According to HSE06+D3(BJ), TaW$_{3}$S$_{5}$Te$_{3}$ in Pm, no. 6 (remark: doubtful: it includes the strain energy of another functional's geometry) has a formation energy of -0.69 eV atom⁻¹.

According to r2SCAN, Hf3Zr2In2 in C2/m has a number of electrons in occupied 5d states per Hf atom of 3.0, a mean energy of the filled hafnium 5d states measured from the Fermi level of -1.53 eV, a number of electrons in occupied 4d states per Zr atom of 3.1, a mean energy of the filled zirconium 4d states measured from the Fermi level of -1.40 eV, a number of electrons in occupied 5s states per In atom of 1.1 and a mean energy of the filled indium 5s states measured from the Fermi level of -6.23 eV.

At the r2SCAN level, neptunium iridium boride (NpIr$_{3}$B$_{2}$) in P6/mmm, no. 191 shows a net magnetization of 0.55 T and a spin polarization at E$_{F}$ of 16 %.

According to PBEsol+DMFT, TiCoGe in P-62m has a largest lasting magnetic moment of any d shell in the paramagnetic regime of 0.291 μ_B, a largest instantaneous d-shell magnetic moment of 1.614 μ_B and a quasiparticle mass enhancement of 1.424.

According to r²SCAN+rVV10, NH$_{4}$LiPO$_{3}$F in P2$_{1}$/c, no. 14 has a V$_{zz}$ at the Li nucleus of -0.044 ×10²¹ V/m², an EFG asymmetry parameter η at the Li site of 0.90, a magnitude of C$_{Q}$(Li) of 0.043 MHz, a position of the highest-frequency peak in the lithium NQR spectrum of 0.024 MHz, a V$_{zz}$ at the P nucleus of 8.16 ×10²¹ V/m² and an EFG asymmetry parameter η at the P site of 0.13.

According to r2SCAN, intermetallic CaY in P3m1, no. 156 has an electronic DOS at the Fermi energy of 0.59 per eV per atom.

According to r2SCAN, Ta7Rh6 in R-3m has a formation energy of -0.45 eV atom⁻¹.

According to r²SCAN+U, a neutral O-site vacancy (V$_{O}$) in barium titanium oxide (BaTi$_{2}$O$_{5}$) in Pnma, no. 62 has a change in net magnetic moment per vacancy of 2 μ_B.

At the HSE06 level, CoTeO$_{4}$ in P2/m, no. 10 shows a maximum absolute site-projected moment within Co spheres of 2.62 μ_B.

According to r2SCAN, the LaOS (311) surface in Cmce, no. 64 (outermost layer O$_{2}$S, subsurface La$_{4}$S$_{2}$) has an outward relaxation of surface O atoms relative to the slab center of -0.20 Å and an outward relaxation of surface S atoms relative to the slab center of 0.70 Å.

At the r2SCAN level, Cu migration by the interstitial mechanism in GaN (wurtzite, charge +1) (remark: this method missed its lab check) shows a migration barrier in the (0 0 1) plane of 0.69 eV.

At the r²SCAN+rVV10 with HSE06 band edges level, a Sb-on-Ge antisite (Sb$_{Ge}$) in Ga$_{4}$GeSb$_{2}$Te in I-42m, no. 121 (in the growth that favours it most) shows a formation energy (E$_{F}$ = E$_{g}$/2) of 0.44 eV.

According to r2SCAN, hafnium telluride (HfTe) in P-6m2, no. 187 (at 8 GPa) has an electronic density of states near the Fermi level (within about 0.2 eV) of 0.101 states/eV per atom.

According to r2SCAN, Cd$_{3}$Zn$_{2}$SSe$_{4}$ in Cm, no. 8 has a lattice parameter a of 7.199 Å, a lattice parameter b of 4.156 Å and a c lattice constant of 17.31 Å.

According to PBEsol, CsGaSe3 in Cc has an orientationally averaged effective hole mass (harmonic average) of 1.281 m0.

According to r²SCAN + SOC, Y$_{4}$N$_{2}$SeS$_{2}$ in C2/m, no. 12 has an intrinsic charge-carrier density (n$_{i}$, 900 K) of 3.2e+15 cm^-3.

According to r2SCAN, intermetallic Sc$_{3}$Ag$_{2}$ in I4/mmm, no. 139 has a V$_{zz}$ at the Ag nucleus of -2.46 ×10²¹ V/m² and an EFG asymmetry parameter η at the Ag site of 0.00.

At the r2SCAN level, barium niobium oxide (BaNb$_{2}$O$_{6}$) in Pbam, no. 55 shows a C11 of 193 GPa, a C12 of 97.4 GPa, a C13 of 118 GPa, a C22 of 133 GPa, a C23 of 64.2 GPa and a C33 of 372 GPa.

At the r2SCAN level, TbNiAl4 in Cmcm shows a shear modulus of 66.6 GPa, a Young's modulus of 164 GPa, a Poisson's ratio (μ) of 0.23, a mass per unit volume of 5.28 g/cm3, a bulk modulus −V(∂P/∂V) of 100 GPa and a universal anisotropy factor A$_{U}$ of 0.31.

According to MACE-MPA-0 (machine-learned potential), indium cobalt sulfide (InCoS$_{2}$) in P6$_{3}$/mmc, no. 194 has a lowest optical phonon frequency at Γ (imaginary shown as negative) of 15.95 cm-1.

At the r2SCAN level, the (-311) surface of CaHf15O31 in P1 shows a surface energy of 1.15 J m-2.

At the r2SCAN level, Dy$_{9}$Sb$_{5}$O$_{5}$ in P4/n, no. 85 shows an avg. Bader charge (Dy) of 1.81 e, an avg. Bader charge (Sb) of -1.81 e and an avg. Bader charge (O) of -1.45 e.

According to r2SCAN, intermetallic BaPt$_{2}$Cu in R3m, no. 160 has a first-neighbor distance r(Pt–Pt) of 2.60 Å, a shortest Pt–Cu distance of 2.61 Å and a shortest Ba–Cu distance of 2.94 Å.

At the HSE06 + SOC level, free holes in BaHfOS$_{2}$ in P4/mmm, no. 123 shows a largest ratio of power factor to scattering time at 300 K of 14 ×10¹⁰ W/(m K² s), a largest ratio of power factor to scattering time at 600 K of 47 ×10¹⁰ W/(m K² s) and a largest ratio of power factor to scattering time at 900 K of 86 ×10¹⁰ W/(m K² s).

At the r2SCAN level, intermetallic V$_{3}$Ru$_{3}$Rh$_{2}$ in Pmmm, no. 47 shows a lightness (L*) of 86, an a* value of 0.00, a b* (CIELAB color) of -2 and a CIELAB chroma C* of 2.

At the r²SCAN+rVV10 level, Sn2PTe in R-3m shows an avg. Bader charge (Sn) of 0.77 e, an avg. Bader charge (P) of -0.94 e and an avg. Bader charge (Te) of -0.60 e.

At the r2SCAN level, LiLa2CoO6 in P21/c shows a formation energy of -2.59 eV atom⁻¹.

At the r²SCAN + SOC level, free holes in SrCaZnAsP in Cmc2$_{1}$, no. 36 (remark: The undoped crystal's own electrons and holes change the coefficient by 10 μV/K or more up to 10¹⁸ per cm³ at 900 K, and the second set's often at heavier doping and lower temperature too. Those values hang on the gap, and on giving electrons and holes the same relaxation time. r2SCAN usually makes a gap too narrow. HSE06 gives these bands a gap of 1.39 eV) shows a thermopower at 600 K for a doping level of 1e+18 cm⁻³ of 552 uV/K, a thermopower at 600 K for a doping level of 1e+19 cm⁻³ of 357 uV/K, a thermopower at 600 K for a doping level of 1e+20 cm⁻³ of 182 uV/K and a thermopower at 600 K for a doping level of 1e+21 cm⁻³ of 73 uV/K.

According to r2SCAN, lutetium nickel boride (Lu$_{2}$Ni$_{21}$B$_{6}$) in Fm-3m, no. 225 has a number of electrons in occupied 5d states per Lu atom of 2.5, a mean energy of the filled lutetium 5d states measured from the Fermi level of -3.14 eV, a number of electrons in occupied 4f states per Lu atom of 14, a mean energy of the filled lutetium 4f states measured from the Fermi level of -3.94 eV, a number of electrons in occupied 3d states per Ni atom of 8.8 and a mean energy of the filled nickel 3d states measured from the Fermi level of -2.10 eV.

According to r2SCAN, intermetallic Ba$_{3}$Sr$_{2}$ in R-3m, no. 166 has a number of electrons in occupied 5p states per Ba atom of 6.0 and a mean energy of the filled barium 5p states measured from the Fermi level of -14.67 eV.

At the r²SCAN+U level, Cu$_{4}$Te$_{5}$O$_{12}$Cl$_{4}$ in P4/n, no. 85 shows an absolute local spin moment on Cu including SOC of 0.68 μ_B.

According to Boltzmann equation in r²SCAN, bismuth gallium sulfide (BiGa$_{2}$S$_{4}$) in P4/nnc, no. 126 has a ratio of coherence conductivity κ$_{c}$ to total lattice thermal conductivity κ$_{L}$ at 300 K (BTE with the r2SCAN functional) of 4.30 %, a highest-to-lowest directional ratio of lattice thermal conductivity κ$_{l}$ at 300 K obtained by solving the BTE with r2SCAN force constants of 2.29, a lattice thermal conductivity along the least conductive direction at 300 K (BTE, r2SCAN) of 3.20 W/(m K), a mean relative phonon linewidth at 300 K (BTE, r2SCAN) of 1.80 % and an average lattice thermal conductivity at 300 K from the Boltzmann transport equation with r2SCAN of 4.58 W/(m K).